First-principles data

[r²SCAN] Ca2PdScO6 [P2_1/c]: avg. Bader vol. (Ca) = 11.5 Å3, avg. Bader vol. (Pd) = 10.2 Å3, avg. Bader vol. (Sc) = 8.1 Å3, avg. Bader vol. (O) = 12.9 Å3